Calculated properties

formula & symmetry & theory & result \\
\hline
InAlSb2O8 & C2/c & PBE0 & cell volume 522.7 Å³; number of formula units Z 4 \\
alpha-GeTe & - & rVV10 & cell volume V (hexagonal axes, 6 atoms) 176.1 Å³; volume per atom 29.36 Å³ \\
Sc6AsN5 & P31m & PET-MAD-S 1.6 (machine-learned potential) & cell volume V (Z = 1) 189.9 Å³ \\
ordered Mg0.5Zn0.5O & R3m & DFT-r2SCAN & unit cell volume (hexagonal axes, 24 atoms) 283.8 Å³ \\
ZrRuIrZn & Pmmm & DFT-r2SCAN & cell volume V (4 atoms) 61.40 Å³ \\
Ca2BiSbO6 & C2/m & Hartree-Fock+SOC & cell volume V (20 atoms) 279.3 Å³ \\
Ta2O3Br3 & Pmmm & DFT-HSE06 & cell volume (Z = 4) 841.3 Å³; volume per atom 26.29 Å³ \\
LiMn2S4 & Fd-3m & DFT (LDA) & unit cell volume 879.3 Å³; number of atoms in the cell 56 \\
CuSnCl3 & Pm & DFT-r2SCAN & unit cell volume 137.0 Å³; number of atoms in the cell 5; volume per atom 27.40 Å³ \\
MgGa2S4 & Fd-3m & r²SCAN+rVV10 & volume of the conventional unit cell (Z = 8) 1083 Å³ \\
Ti6MoWCo4 & I4/mmm & HISS & cell volume V 329.9 Å³; number of formula units Z 2 \\
Er2RhSi3 & C2221 & r²SCAN+rVV10 & cell volume V (24 atoms) 447.4 Å³ \\